First-principles data

* monoclinic bismuth manganese indium sulfide (BiMnIn₂S₆) (space group #11): r2SCAN+rVV10 total magnetic moment per atom 0.0 μB/atom
* monoclinic sodium copper fluoride (Na₂CuF₄) (space group #14): DFT (r2SCAN) total magnetic moment per atom 0.1 μB/atom
* Ba3SrFe2Se9 (space group P3m1): HSE12s (remark: not the ground state) total magnetic moment per atom 0.0 μB/atom
* orthorhombic titanium monoboride (space group #62): DFT (r2SCAN) total magnetic moment per atom 0.0 μB/atom